First-principles data

* melt-quenched amorphous Si₀.₄₁Sc₀.₂₂Ta₀.₂₁La₀.₁₆O₁.₆₇N₀.₁₆: a learned potential mass density (ρ) 4.670 g cm⁻³, atomic number density 72.025 atoms/nm³, mean cation co-ordination number 5.251
* melt-quenched amorphous (SnO₂)₀.₅(GeO₂)₀.₃(ZnO)₀.₂: r2SCAN+rVV10 (remark: a learned potential made the glass) mass density (ρ) 5.84 g cm⁻³
* K₂PtSe₂ (space group No. 71): r2SCAN+rVV10 calculated density 5.43 g cm⁻³, energy above the lowest-energy combination of other phases -98 meV atom⁻¹, cohesion energy 3.74 eV atom⁻¹
* V₂OS₃ (space group No. 11): r2SCAN calculated density 3.34 g cm⁻³, energy above the lowest-energy combination of other phases 76 meV atom⁻¹, cohesion energy 4.88 eV atom⁻¹
* BaLaPd2Sb2 (space group P-3m1): PBEsol calculated density 7.55 g cm⁻³, energy above the lowest-energy combination of other phases -11 meV atom⁻¹, electronic DOS g(EF) 0.30 per eV per atom
* TiCoNiGe (space group No. 216): r2SCAN calculated density 7.97 g cm⁻³
* Rb2MoO4 (space group Pnma): r2SCAN calculated density 3.84 g cm⁻³; vs experimental value: density = 3.831 g/cm³ (II, orthorhombic, Pmcn setting, X-ray powder diffraction)
* GeTaSe4 (space group C2/m): r2SCAN+rVV10 calculated density 6.25 g cm⁻³, energy above the lowest-energy combination of other phases 99 meV atom⁻¹, cohesion energy 4.39 eV atom⁻¹, electronic DOS g(EF) 0.39 per eV per atom
* La₆YMg (space group No. 123): r2SCAN calculated density 5.46 g cm⁻³
* melt-quenched amorphous Si₁₆As₂₈Se₅₆ (at.%): a learned potential mass density (ρ) 3.640 g cm⁻³, atomic number density 31.453 atoms/nm³, mean coordination number ⟨r⟩ 2.608
* FeIn₂Si (space group No. 129): r2SCAN calculated density 7.14 g cm⁻³, cohesion energy 3.59 eV atom⁻¹, electronic DOS g(EF) 0.34 per eV per atom
* Sr2NiNbO6 (space group I4/m): r2SCAN calculated density 5.86 g cm⁻³, energy above the lowest-energy combination of other phases 4 meV atom⁻¹, cohesion energy 5.84 eV atom⁻¹, electronic DOS g(EF) 0.10 per eV per atom
* PtRhTe₃ (space group No. 166): r2SCAN+D4 calculated density 9.51 g cm⁻³, energy above the lowest-energy combination of other phases 104 meV atom⁻¹, electronic DOS g(EF) 0.30 per eV per atom
* CdZn4S5 (space group R3m): r2SCAN calculated density 4.30 g cm⁻³, energy above the lowest-energy combination of other phases 21 meV atom⁻¹, cohesion energy 3.08 eV atom⁻¹
* wurtzite HgS (space group No. 186): PBEsol calculated density 7.62 g cm⁻³, energy above the lowest-energy combination of other phases -140 meV atom⁻¹, electronic DOS g(EF) 0.01 per eV per atom; vs experimental value: HgS (cinnabar, P3121): density = 8.09 g/cm³
* InGeSi (space group I41md): r2SCAN calculated density 4.70 g cm⁻³, energy above the lowest-energy combination of other phases 183 meV atom⁻¹, cohesion energy 3.47 eV atom⁻¹, electronic DOS g(EF) 0.25 per eV per atom